CdZnSi2Sb2P2 (C2) | GGA-PBEsol | volume of the conventional unit cell 380.3 Å³ | number of formula units Z 2
hexagonal-diamond Ge (P63/mmc) | LDA | unit cell volume (4 atoms) 89.11 Å³